Li3MoO3F3 in R3, no. 146 / HSE06 hybrid DFT / mean atomic volume 10 Å³ per atom
InAlPAs in Pmm2, no. 25 / DFT (PBEsol) (remark: doubtful) / average electronic part of the relative permittivity 10.65 / directionally averaged long-wavelength refractive index 3.264